Simulation summary

Formula	Symmetry	Functional	Result
monoclinic MgLa<sub>2</sub>ZrO<sub>6</sub>	C2/m	MS1	cell volume 266.2 Å³; number of formula units Z 2
orthorhombic Mg<sub>11</sub>Ni<sub>4</sub>Ga<sub>9</sub>	Cmmm	r2SCAN meta-GGA	cell volume (48 atoms) 820.3 Å³
tetragonal MoAu<sub>4</sub>	I4/mmm	r2SCAN meta-GGA	cell volume 170.0 Å³; number of formula units Z 2
monoclinic Sc<sub>5</sub>SbSe<sub>5</sub>	C2/m	r2SCAN meta-GGA	cell volume (Z = 2) 505.5 Å³; volume per atom 22.98 Å³
rhombohedral BeZn	R-3m	MACE-MPA-0 (machine-learned potential)	cell volume (hexagonal axes) 195.2 Å³; number of formula units Z 9
orthorhombic Ag<sub>2</sub>GeS<sub>2</sub>Te	Cmc2<sub>1</sub>	HISS	cell volume (Z = 4) 606.7 Å³
LaNbO4	P-4m2	GGA-PBEsol	cell volume (6 atoms) 73.95 Å³
monoclinic Sr<sub>4</sub>CaYCu<sub>4</sub>Co<sub>2</sub>O<sub>14</sub>	C2/m	r2SCAN+U	cell volume 664.6 Å³; number of formula units Z 2